Simulation summary

trirutile Al2TeO6, hole-type charge carriers | r2SCAN with spin–orbit coupling | thermopower S with 1e+18 carriers/cm³ at 300 K: 532 uV/K | thermopower S with 1e+19 carriers/cm³ at 300 K: 335 uV/K | thermopower S with 1e+20 carriers/cm³ at 300 K: 154 uV/K | thermopower S with 1e+21 carriers/cm³ at 300 K: 40 uV/K
Sr3Ta2O8 in C2/c, hole-type charge carriers | r2SCAN with spin–orbit coupling (remark: The holes are so heavy that they may hop rather than move in bands, which the calculation assumes) | thermopower S with 1e+18 carriers/cm³ at 300 K: 745 uV/K | thermopower S with 1e+19 carriers/cm³ at 300 K: 547 uV/K | thermopower S with 1e+20 carriers/cm³ at 300 K: 348 uV/K | thermopower S with 1e+21 carriers/cm³ at 300 K: 142 uV/K
PdSnS in Pca2_1, conduction-band electrons | HSE06 with spin–orbit coupling | thermopower S with 1e+18 carriers/cm³ at 300 K: -407 uV/K | thermopower S with 1e+19 carriers/cm³ at 300 K: -226 uV/K | thermopower S with 1e+20 carriers/cm³ at 300 K: -99 uV/K | thermopower S with 1e+21 carriers/cm³ at 300 K: -31 uV/K
BaAg2SnSeS3 in P1, holes | r2SCAN with spin–orbit coupling (remark: The undoped crystal's own electrons and holes change the coefficient by 10 μV/K or more up to 10¹⁸ per cm³ at 900 K, and the second set's often at heavier doping and lower temperature too. Those values hang on the gap, and on giving electrons and holes the same relaxation time. r2SCAN usually makes a gap too narrow. HSE06 gives these bands a gap of 1.21 eV) | thermopower S with 1e+18 carriers/cm³ at 300 K: 396 uV/K | thermopower S with 1e+19 carriers/cm³ at 300 K: 207 uV/K | thermopower S with 1e+20 carriers/cm³ at 300 K: 66 uV/K
B2 HfOs, hole-type charge carriers | HSE06 with spin–orbit coupling | thermopower S with 1e+18 carriers/cm³ at 300 K: 6 uV/K | thermopower S with 1e+19 carriers/cm³ at 300 K: 7 uV/K | thermopower S with 1e+20 carriers/cm³ at 300 K: 6 uV/K | thermopower S with 1e+21 carriers/cm³ at 300 K: 8 uV/K
InSb-I, hole-type charge carriers | r2SCAN with spin–orbit coupling (remark: The undoped crystal's own electrons and holes change the coefficient by 10 μV/K or more up to 10¹⁹ per cm³ at 300 K, up to 10¹⁹ at 600 K and up to 10¹⁹ at 900 K, and the second set's often at heavier doping and lower temperature too. Those values, of which some even have their sign reversed, hang on the gap, and on giving electrons and holes the same relaxation time. r2SCAN can close a real gap. HSE06 gives these bands a gap of 0.12 eV) | thermopower S with 1e+18 carriers/cm³ at 300 K: 21 uV/K | thermopower S with 1e+19 carriers/cm³ at 300 K: 185 uV/K | thermopower S with 1e+20 carriers/cm³ at 300 K: 72 uV/K
Ca2Ti2SnO8 in C2/m, conduction-band electrons | r2SCAN with spin–orbit coupling | thermopower S with 1e+18 carriers/cm³ at 300 K: -694 uV/K | thermopower S with 1e+19 carriers/cm³ at 300 K: -496 uV/K | thermopower S with 1e+20 carriers/cm³ at 300 K: -300 uV/K | thermopower S with 1e+21 carriers/cm³ at 300 K: -118 uV/K
BaSrTa2O7 in Immm, hole-type charge carriers | r2SCAN with spin–orbit coupling | thermopower S with 1e+18 carriers/cm³ at 300 K: 659 uV/K | thermopower S with 1e+19 carriers/cm³ at 300 K: 461 uV/K | thermopower S with 1e+20 carriers/cm³ at 300 K: 262 uV/K | thermopower S with 1e+21 carriers/cm³ at 300 K: 76 uV/K
YP7 in P2_1/c, hole-type charge carriers | HSE06 with spin–orbit coupling | thermopower S with 1e+18 carriers/cm³ at 300 K: 578 uV/K | thermopower S with 1e+19 carriers/cm³ at 300 K: 381 uV/K | thermopower S with 1e+20 carriers/cm³ at 300 K: 189 uV/K | thermopower S with 1e+21 carriers/cm³ at 300 K: 42 uV/K
Mg2Mo3O8 in P63mc, holes | HSE06 with spin–orbit coupling (remark: The holes are so heavy that they may hop rather than move in bands, which the calculation assumes) | thermopower S with 1e+18 carriers/cm³ at 300 K: 815 uV/K | thermopower S with 1e+19 carriers/cm³ at 300 K: 616 uV/K | thermopower S with 1e+20 carriers/cm³ at 300 K: 418 uV/K | thermopower S with 1e+21 carriers/cm³ at 300 K: 221 uV/K
BeZnSn2As4 in I-4, conduction-band electrons | HSE06 with spin–orbit coupling | thermopower S with 1e+18 carriers/cm³ at 300 K: -295 uV/K | thermopower S with 1e+19 carriers/cm³ at 300 K: -164 uV/K | thermopower S with 1e+20 carriers/cm³ at 300 K: -70 uV/K | thermopower S with 1e+21 carriers/cm³ at 300 K: -45 uV/K
hexagonal RbZnF3 in P6_3/mmc, conduction-band electrons | HSE06 with spin–orbit coupling | thermopower S with 1e+18 carriers/cm³ at 300 K: -392 uV/K | thermopower S with 1e+19 carriers/cm³ at 300 K: -200 uV/K | thermopower S with 1e+20 carriers/cm³ at 300 K: -64 uV/K
Ge2OF5 in C2/m, conduction-band electrons | HSE06 with spin–orbit coupling | thermopower S with 1e+18 carriers/cm³ at 300 K: -419 uV/K | thermopower S with 1e+19 carriers/cm³ at 300 K: -227 uV/K | thermopower S with 1e+20 carriers/cm³ at 300 K: -77 uV/K
α-RbN3, hole-type charge carriers | r2SCAN with spin–orbit coupling | thermopower S with 1e+18 carriers/cm³ at 300 K: 643 uV/K | thermopower S with 1e+19 carriers/cm³ at 300 K: 445 uV/K | thermopower S with 1e+20 carriers/cm³ at 300 K: 255 uV/K | thermopower S with 1e+21 carriers/cm³ at 300 K: 110 uV/K
D022 TaAl3 in I4/mmm, holes | HSE06 with spin–orbit coupling | thermopower S with 1e+18 carriers/cm³ at 300 K: -16 uV/K | thermopower S with 1e+19 carriers/cm³ at 300 K: -15 uV/K | thermopower S with 1e+20 carriers/cm³ at 300 K: -11 uV/K | thermopower S with 1e+21 carriers/cm³ at 300 K: 41 uV/K
Y6WO12 in R-3, hole-type charge carriers | HSE06 with spin–orbit coupling | thermopower S with 1e+18 carriers/cm³ at 300 K: 767 uV/K | thermopower S with 1e+19 carriers/cm³ at 300 K: 569 uV/K | thermopower S with 1e+20 carriers/cm³ at 300 K: 371 uV/K | thermopower S with 1e+21 carriers/cm³ at 300 K: 179 uV/K
hexagonal SrAl2O4 in P6_3, conduction-band electrons | HSE06 with spin–orbit coupling | thermopower S with 1e+18 carriers/cm³ at 300 K: -384 uV/K | thermopower S with 1e+19 carriers/cm³ at 300 K: -196 uV/K | thermopower S with 1e+20 carriers/cm³ at 300 K: -59 uV/K
Sr4P2Te in Fd-3m, conduction-band electrons | HSE06 with spin–orbit coupling | thermopower S with 1e+18 carriers/cm³ at 300 K: -382 uV/K | thermopower S with 1e+19 carriers/cm³ at 300 K: -194 uV/K | thermopower S with 1e+20 carriers/cm³ at 300 K: -63 uV/K
α-NaFeO2-type SrHfN2 in R-3m, electrons | HSE06 with spin–orbit coupling | thermopower S with 1e+18 carriers/cm³ at 300 K: -461 uV/K | thermopower S with 1e+19 carriers/cm³ at 300 K: -267 uV/K | thermopower S with 1e+20 carriers/cm³ at 300 K: -101 uV/K | thermopower S with 1e+21 carriers/cm³ at 300 K: -25 uV/K
ZnAu2O4 in I4_1/a, conduction-band electrons | r2SCAN with spin–orbit coupling (remark: The undoped crystal's own electrons and holes change the coefficient by 10 μV/K or more up to 10¹⁸ per cm³ at 900 K, and the second set's often at heavier doping and lower temperature too. Those values hang on the gap, and on giving electrons and holes the same relaxation time. r2SCAN usually makes a gap too narrow. HSE06 gives these bands a gap of 2.74 eV) | thermopower S with 1e+18 carriers/cm³ at 300 K: -710 uV/K | thermopower S with 1e+19 carriers/cm³ at 300 K: -512 uV/K | thermopower S with 1e+20 carriers/cm³ at 300 K: -316 uV/K | thermopower S with 1e+21 carriers/cm³ at 300 K: -138 uV/K
ordered Cd0.5Zn0.5O in P-4m2, hole-type charge carriers | HSE06 with spin–orbit coupling | thermopower S with 1e+18 carriers/cm³ at 300 K: 612 uV/K | thermopower S with 1e+19 carriers/cm³ at 300 K: 414 uV/K | thermopower S with 1e+20 carriers/cm³ at 300 K: 224 uV/K | thermopower S with 1e+21 carriers/cm³ at 300 K: 87 uV/K
RbMo3Se3 in P63/m, electrons | r2SCAN with spin–orbit coupling (remark: The undoped crystal's own electrons and holes change the coefficient by 10 μV/K or more up to 10²⁰ per cm³ at 300 K, up to 10²⁰ at 600 K and up to 10²¹ at 900 K, and the second set's often at heavier doping and lower temperature too. Those values hang on the gap, and on giving electrons and holes the same relaxation time. r2SCAN can close a real gap. HSE06 gives these bands no gap) | thermopower S with 1e+18 carriers/cm³ at 300 K: -2 uV/K | thermopower S with 1e+19 carriers/cm³ at 300 K: -7 uV/K | thermopower S with 1e+21 carriers/cm³ at 300 K: -22 uV/K
Ca3Al2N4 in C2/c, conduction-band electrons | HSE06 with spin–orbit coupling | thermopower S with 1e+18 carriers/cm³ at 300 K: -527 uV/K | thermopower S with 1e+19 carriers/cm³ at 300 K: -330 uV/K | thermopower S with 1e+20 carriers/cm³ at 300 K: -145 uV/K | thermopower S with 1e+21 carriers/cm³ at 300 K: -41 uV/K
Ag3Sc(AsO4)2 in C2/m, conduction-band electrons | HSE06 with spin–orbit coupling | thermopower S with 1e+18 carriers/cm³ at 300 K: -374 uV/K | thermopower S with 1e+19 carriers/cm³ at 300 K: -187 uV/K | thermopower S with 1e+20 carriers/cm³ at 300 K: -56 uV/K
alpha-ZrNI in Pmmn, holes | r2SCAN with spin–orbit coupling | thermopower S with 1e+18 carriers/cm³ at 300 K: 429 uV/K | thermopower S with 1e+19 carriers/cm³ at 300 K: 238 uV/K | thermopower S with 1e+20 carriers/cm³ at 300 K: 91 uV/K | thermopower S with 1e+21 carriers/cm³ at 300 K: 76 uV/K
strontianite (SrCO3), hole-type charge carriers | HSE06 with spin–orbit coupling | thermopower S with 1e+18 carriers/cm³ at 300 K: 703 uV/K | thermopower S with 1e+19 carriers/cm³ at 300 K: 505 uV/K | thermopower S with 1e+20 carriers/cm³ at 300 K: 308 uV/K | thermopower S with 1e+21 carriers/cm³ at 300 K: 125 uV/K
Ca2GeO4 in Fddd, conduction-band electrons | HSE06 with spin–orbit coupling | thermopower S with 1e+18 carriers/cm³ at 300 K: -384 uV/K | thermopower S with 1e+19 carriers/cm³ at 300 K: -195 uV/K | thermopower S with 1e+20 carriers/cm³ at 300 K: -60 uV/K
BaMg2Bi2 in P-3m1, holes | HSE06 with spin–orbit coupling | thermopower S with 1e+18 carriers/cm³ at 300 K: 342 uV/K | thermopower S with 1e+19 carriers/cm³ at 300 K: 179 uV/K | thermopower S with 1e+20 carriers/cm³ at 300 K: 62 uV/K
Tl2CO3 in C2/m, holes | HSE06 with spin–orbit coupling | thermopower S with 1e+18 carriers/cm³ at 300 K: 630 uV/K | thermopower S with 1e+19 carriers/cm³ at 300 K: 432 uV/K | thermopower S with 1e+20 carriers/cm³ at 300 K: 241 uV/K | thermopower S with 1e+21 carriers/cm³ at 300 K: 89 uV/K
Ag2HgSnS4 in Pmn21, electrons | r2SCAN with spin–orbit coupling (remark: The undoped crystal's own electrons and holes change the coefficient by 10 μV/K or more up to 10¹⁸ per cm³ at 600 K and up to 10¹⁹ at 900 K, and the second set's often at heavier doping and lower temperature too. Those values hang on the gap, and on giving electrons and holes the same relaxation time. r2SCAN usually makes a gap too narrow. HSE06 gives these bands a gap of 1.04 eV) | thermopower S with 1e+18 carriers/cm³ at 300 K: -200 uV/K | thermopower S with 1e+19 carriers/cm³ at 300 K: -70 uV/K | thermopower S with 1e+20 carriers/cm³ at 300 K: -24 uV/K
Ca2Hf3O8 in C2/m, hole-type charge carriers | HSE06 with spin–orbit coupling | thermopower S with 1e+18 carriers/cm³ at 300 K: 740 uV/K | thermopower S with 1e+19 carriers/cm³ at 300 K: 542 uV/K | thermopower S with 1e+20 carriers/cm³ at 300 K: 345 uV/K | thermopower S with 1e+21 carriers/cm³ at 300 K: 158 uV/K
MgGa2SiAs4 in I-42m, conduction-band electrons | r2SCAN with spin–orbit coupling | thermopower S with 1e+18 carriers/cm³ at 300 K: -314 uV/K | thermopower S with 1e+19 carriers/cm³ at 300 K: -155 uV/K | thermopower S with 1e+20 carriers/cm³ at 300 K: -50 uV/K